formula & space group & functional & remark & result \\
\hline
Sc$_6$BTe$_5$ & C2/m, #12 & r²SCAN & - & energy above the convex hull 0.0 meV/atom; cohesive energy 4.71 eV per atom; electronic density of states at the Fermi level N(E$_F$) 0.23 per eV per atom; Sommerfeld parameter γ from the bare DOS at E$_F$ 6.6 mJ/(mol K²); density ρ 5.27 g/cc; spin-orbit-corrected formation energy per atom -1.231 eV per atom \\
Tm$_5$Sb$_3$ & Pnma, #62 & r2SCAN+rVV10 & 4f levels left out & energy above the convex hull 0.0 meV/atom; electronic density of states at the Fermi level N(E$_F$) 0.62 per eV per atom; Sommerfeld parameter γ from the bare DOS at E$_F$ 11.68 mJ/(mol K²); density ρ 9.57 g/cc; spin-orbit-corrected formation energy per atom -1.045 eV per atom \\
AgZnAl & P3m1, #156 & r²SCAN & - & energy above the convex hull 36 meV/atom; cohesive energy 2.65 eV per atom; electronic density of states at the Fermi level N(E$_F$) 0.22 per eV per atom; Sommerfeld parameter γ from the bare DOS at E$_F$ 1.59 mJ/(mol K²); density ρ 7.02 g/cc \\
NiRhO2 & Pmmm & r2SCAN+U & - & energy above the convex hull 176 meV/atom; electronic density of states at the Fermi level N(E$_F$) 0.44 per eV per atom; Sommerfeld parameter γ from the bare DOS at E$_F$ 4.12 mJ/(mol K²); density ρ 7.46 g/cc \\
ScPd$_4$Sb & C2/m, #12 & r²SCAN & - & energy above the convex hull 71 meV/atom; cohesive energy 4.52 eV per atom; electronic density of states at the Fermi level N(E$_F$) 0.37 per eV per atom; Sommerfeld parameter γ from the bare DOS at E$_F$ 5.28 mJ/(mol K²); density ρ 9.91 g/cc; spin-orbit-corrected formation energy per atom -0.688 eV per atom \\
ScFe$_4$Al$_8$ & I4/mmm, #139 & r²SCAN & - & energy above the convex hull 0.0 meV/atom; cohesive energy 4.33 eV per atom; electronic density of states at the Fermi level N(E$_F$) 0.45 per eV per atom; Sommerfeld parameter γ from the bare DOS at E$_F$ 13.7 mJ/(mol K²); density ρ 4.37 g/cc \\
MgTi$_4$Pt$_5$ & P4/mmm, #123 & r²SCAN & - & energy above the convex hull 14 meV/atom; cohesive energy 5.86 eV per atom; electronic density of states at the Fermi level N(E$_F$) 0.49 per eV per atom; Sommerfeld parameter γ from the bare DOS at E$_F$ 11.4 mJ/(mol K²); density ρ 12.84 g/cc; spin-orbit-corrected formation energy per atom -0.964 eV per atom \\
Sc3CoGa3Si2 & P-62m & r²SCAN & - & energy above the convex hull 23 meV/atom; cohesive energy 4.53 eV per atom; electronic density of states at the Fermi level N(E$_F$) 0.26 per eV per atom; Sommerfeld parameter γ from the bare DOS at E$_F$ 5.40 mJ/(mol K²); density ρ 5.24 g/cc \\
Y2CuAl7 & P4mm & r²SCAN & - & energy above the convex hull 58 meV/atom; cohesive energy 4.11 eV per atom; electronic density of states at the Fermi level N(E$_F$) 0.34 per eV per atom; Sommerfeld parameter γ from the bare DOS at E$_F$ 8.0 mJ/(mol K²); density ρ 3.79 g/cc \\
BaAl$_2$Sb$_2$ & R$\bar{3}$m, #166 & r2SCAN+rVV10 & - & energy above the convex hull 52 meV/atom; cohesive energy 3.64 eV per atom; electronic density of states at the Fermi level N(E$_F$) 0.03 per eV per atom; Sommerfeld parameter γ from the bare DOS at E$_F$ 0.35 mJ/(mol K²); density ρ 4.59 g/cc; spin-orbit-corrected formation energy per atom -0.581 eV per atom \\
ZrNbO$_4$ & I4$_1$md, #109 & r²SCAN & - & energy above the convex hull 95 meV/atom; cohesive energy 7.09 eV per atom; electronic density of states at the Fermi level N(E$_F$) 0.35 per eV per atom; Sommerfeld parameter γ from the bare DOS at E$_F$ 4.98 mJ/(mol K²); density ρ 5.54 g/cc \\
TlAgHg$_2$S$_4$ & I$\bar{4}$2m, #121 & r2SCAN+rVV10 & - & energy above the convex hull 36 meV/atom; cohesive energy 2.61 eV per atom; electronic density of states at the Fermi level N(E$_F$) 0.004 per eV per atom; Sommerfeld parameter γ from the bare DOS at E$_F$ 0.08 mJ/(mol K²); density ρ 6.87 g/cc; spin-orbit-corrected formation energy per atom -0.202 eV per atom \\
K$_3$YTh$_2$S$_6$ & C2/m, #12 & r2SCAN+rVV10 & - & energy above the convex hull 61 meV/atom; cohesive energy 5.20 eV per atom; electronic density of states at the Fermi level N(E$_F$) 0.55 per eV per atom; Sommerfeld parameter γ from the bare DOS at E$_F$ 15.6 mJ/(mol K²); density ρ 4.54 g/cc; spin-orbit-corrected formation energy per atom -2.012 eV per atom \\
Sc$_4$Mn$_2$Ga$_3$C$_3$ & C2/c, #15 & r²SCAN & - & energy above the convex hull 27 meV/atom; cohesive energy 5.02 eV per atom; electronic density of states at the Fermi level N(E$_F$) 0.17 per eV per atom; Sommerfeld parameter γ from the bare DOS at E$_F$ 4.8 mJ/(mol K²); density ρ 5.07 g/cc \\
Sr8Pd2Pt & C2/m & r²SCAN & - & energy above the convex hull 25 meV/atom; cohesive energy 3.01 eV per atom; electronic density of states at the Fermi level N(E$_F$) 0.49 per eV per atom; Sommerfeld parameter γ from the bare DOS at E$_F$ 12.8 mJ/(mol K²); density ρ 4.13 g/cc; spin-orbit-corrected formation energy per atom -0.427 eV per atom \\
YTiAu$_4$ & P4/mmm, #123 & r²SCAN & - & energy above the convex hull 46 meV/atom; cohesive energy 4.41 eV per atom; electronic density of states at the Fermi level N(E$_F$) 0.38 per eV per atom; Sommerfeld parameter γ from the bare DOS at E$_F$ 5.40 mJ/(mol K²); density ρ 13.6 g/cc; spin-orbit-corrected formation energy per atom -0.679 eV per atom \\
Mg$_{14}$CuBi & P$\bar{6}$m2, #187 & r²SCAN & - & energy above the convex hull 79 meV/atom; cohesive energy 1.87 eV per atom; electronic density of states at the Fermi level N(E$_F$) 0.39 per eV per atom; Sommerfeld parameter γ from the bare DOS at E$_F$ 14.9 mJ/(mol K²); density ρ 2.90 g/cc; spin-orbit-corrected formation energy per atom 0.016 eV per atom \\
Ta2PdGa3 & P63/mmc & r²SCAN & - & energy above the convex hull 42 meV/atom; cohesive energy 5.15 eV per atom; electronic density of states at the Fermi level N(E$_F$) 0.32 per eV per atom; Sommerfeld parameter γ from the bare DOS at E$_F$ 4.56 mJ/(mol K²); density ρ 12.3 g/cc; spin-orbit-corrected formation energy per atom -0.391 eV per atom \\
ordered Ba$_{1.5}$Sr$_{0.5}$Ga & Pmc2$_1$, #26 & r²SCAN & - & energy above the convex hull 41 meV/atom; cohesive energy 2.57 eV per atom; electronic density of states at the Fermi level N(E$_F$) 0.97 per eV per atom; Sommerfeld parameter γ from the bare DOS at E$_F$ 6.87 mJ/(mol K²); density ρ 4.47 g/cc \\
BaAg$_2$In & R$\bar{3}$m, #166 & r²SCAN & - & energy above the convex hull 46 meV/atom; cohesive energy 2.86 eV per atom; electronic density of states at the Fermi level N(E$_F$) 0.50 per eV per atom; Sommerfeld parameter γ from the bare DOS at E$_F$ 4.68 mJ/(mol K²); density ρ 6.72 g/cc \\
HfCu$_2$ & I4/mmm, #139 & r²SCAN & - & energy above the convex hull 60 meV/atom; cohesive energy 4.84 eV per atom; electronic density of states at the Fermi level N(E$_F$) 0.47 per eV per atom; Sommerfeld parameter γ from the bare DOS at E$_F$ 3.30 mJ/(mol K²); density ρ 11.4 g/cc; spin-orbit-corrected formation energy per atom -0.123 eV per atom \\
Pt$_2$SnSe$_3$ & P$\bar{3}$m1, #164 & r²SCAN & - & energy above the convex hull 121 meV/atom; cohesive energy 4.13 eV per atom; electronic density of states at the Fermi level N(E$_F$) 0.49 per eV per atom; Sommerfeld parameter γ from the bare DOS at E$_F$ 6.84 mJ/(mol K²); density ρ 9.56 g/cc; spin-orbit-corrected formation energy per atom -0.412 eV per atom \\
YbCd(OH)$_2$Br$_2$ & P3m1, #156 & r2SCAN+rVV10 & - & energy above the convex hull 67 meV/atom; cohesive energy 3.77 eV per atom; electronic density of states at the Fermi level N(E$_F$) 0.40 per eV per atom; Sommerfeld parameter γ from the bare DOS at E$_F$ 7.60 mJ/(mol K²); density ρ 5.98 g/cc; spin-orbit-corrected formation energy per atom -1.649 eV per atom \\
MoCoRh$_2$ & Cmcm, #63 & r²SCAN & - & energy above the convex hull 37 meV/atom; cohesive energy 5.46 eV per atom; electronic density of states at the Fermi level N(E$_F$) 0.62 per eV per atom; Sommerfeld parameter γ from the bare DOS at E$_F$ 5.80 mJ/(mol K²); density ρ 11.2 g/cc \\
Sc$_5$Pt$_4$Al & P4/mmm, #123 & r²SCAN & - & energy above the convex hull 73 meV/atom; cohesive energy 5.78 eV per atom; electronic density of states at the Fermi level N(E$_F$) 0.55 per eV per atom; Sommerfeld parameter γ from the bare DOS at E$_F$ 13.1 mJ/(mol K²); density ρ 9.49 g/cc; spin-orbit-corrected formation energy per atom -1.120 eV per atom \\
YMg$_3$Al$_8$ & P3m1, #156 & r²SCAN & - & energy above the convex hull 5 meV/atom; cohesive energy 3.33 eV per atom; electronic density of states at the Fermi level N(E$_F$) 0.31 per eV per atom; Sommerfeld parameter γ from the bare DOS at E$_F$ 8.6 mJ/(mol K²); density ρ 2.78 g/cc \\
Ti$_3$NiIr$_2$ZnAl$_2$ & Amm2, #38 & r²SCAN & - & energy above the convex hull 26 meV/atom; cohesive energy 5.39 eV per atom; electronic density of states at the Fermi level N(E$_F$) 0.50 per eV per atom; Sommerfeld parameter γ from the bare DOS at E$_F$ 10.71 mJ/(mol K²); density ρ 8.94 g/cc; spin-orbit-corrected formation energy per atom -0.766 eV per atom \\
Y7Co2Se2 & Imm2 & r²SCAN & - & energy above the convex hull 32 meV/atom; cohesive energy 4.71 eV per atom; electronic density of states at the Fermi level N(E$_F$) 0.58 per eV per atom; Sommerfeld parameter γ from the bare DOS at E$_F$ 15.1 mJ/(mol K²); density ρ 5.44 g/cc \\
Sr$_3$In$_9$Sn$_2$ & Immm, #71 & r²SCAN & - & energy above the convex hull 33 meV/atom; cohesive energy 2.79 eV per atom; electronic density of states at the Fermi level N(E$_F$) 0.39 per eV per atom; Sommerfeld parameter γ from the bare DOS at E$_F$ 12.9 mJ/(mol K²); density ρ 6.29 g/cc; spin-orbit-corrected formation energy per atom -0.396 eV per atom \\
SrMgIn11 & C2/m & r²SCAN & - & energy above the convex hull 57 meV/atom; cohesive energy 2.43 eV per atom; electronic density of states at the Fermi level N(E$_F$) 0.40 per eV per atom; Sommerfeld parameter γ from the bare DOS at E$_F$ 12.2 mJ/(mol K²); density ρ 6.45 g/cc \\
ordered LaSb$_{0.25}$P$_{0.75}$ & Pmmm, #47 & r2SCAN+rVV10 & - & energy above the convex hull 46 meV/atom; cohesive energy 5.49 eV per atom; electronic density of states at the Fermi level N(E$_F$) 0.04 per eV per atom; Sommerfeld parameter γ from the bare DOS at E$_F$ 0.18 mJ/(mol K²); density ρ 5.43 g/cc; spin-orbit-corrected formation energy per atom -1.701 eV per atom \\
Ca6AgGa5 & Cmmm & r²SCAN & - & energy above the convex hull 50 meV/atom; cohesive energy 2.91 eV per atom; electronic density of states at the Fermi level N(E$_F$) 0.53 per eV per atom; Sommerfeld parameter γ from the bare DOS at E$_F$ 14.9 mJ/(mol K²); density ρ 3.95 g/cc \\